Simulation summary

PBEsol predicts that monoclinic BaRu2S4O2 (No. 5) has an average of the 2 shortest interatomic distances from the Ba site of 2.612 Å.